{"formula": "orthorhombic CuO4Pr2", "sg": "Cmce", "xc": "DFT (r2SCAN)", "cell volume (28 atoms) [Å³]": 372.1}
{"formula": "ScYAl2O6", "sg": "R32", "xc": "DFT (PBEsol)", "cell volume (hexagonal axes, 30 atoms) [Å³]": 292.4, "volume per atom [Å³]": 9.746}
{"formula": "tetragonal Ge7La4Ni6Pt2Si", "sg": "I-42m", "xc": "DFT (PBEsol)", "cell volume [Å³]": 680.9, "number of atoms in the cell": 40}
{"formula": "trigonal AsGa2N", "sg": "P3m1", "xc": "DFT (r2SCAN)", "cell volume (Z = 2) [Å³]": 133.6}
{"formula": "β-O3W", "sg": "Pbcn", "xc": "MACE-MPA-0 (machine-learned potential)", "cell volume [Å³]": 461.0, "number of atoms in the cell": 32, "volume per atom [Å³]": 14.40}
{"formula": "tetragonal GeTiZr", "sg": "I4/mmm", "xc": "PET-OMat-S (machine-learned potential)", "cell volume [Å³]": 217.9, "number of formula units Z": 4}
{"formula": "TaSiC2", "sg": "P3m1", "xc": "PET-OMAD-S (machine-learned potential)", "cell volume (Z = 3) [Å³]": 146.4}
{"formula": "orthorhombic BN", "sg": "Fmm2", "xc": "rev-vdW-DF2", "cell volume [Å³]": 72.11, "number of formula units Z": 4}
{"formula": "monoclinic CI2O3Pb2", "sg": "P21/c", "xc": "r2SCAN+rVV10", "cell volume (32 atoms) [Å³]": 704.0, "volume per atom [Å³]": 22.00}
{"formula": "tetragonal Se5SnZn4", "sg": "I4/mmm", "xc": "DFT (r2SCAN)", "cell volume [Å³]": 409.9, "number of formula units Z": 2}
{"formula": "trigonal Al8N3P2Sb3", "sg": "P3m1", "xc": "DFT (PBE)", "cell volume [Å³]": 298.1, "number of formula units Z": 1}
{"formula": "cubic Li8O3Te", "sg": "Pm-3m", "xc": "DFT (PBEsol)", "cell volume [Å³]": 137.3, "number of atoms in the cell": 12, "volume per atom [Å³]": 11.44}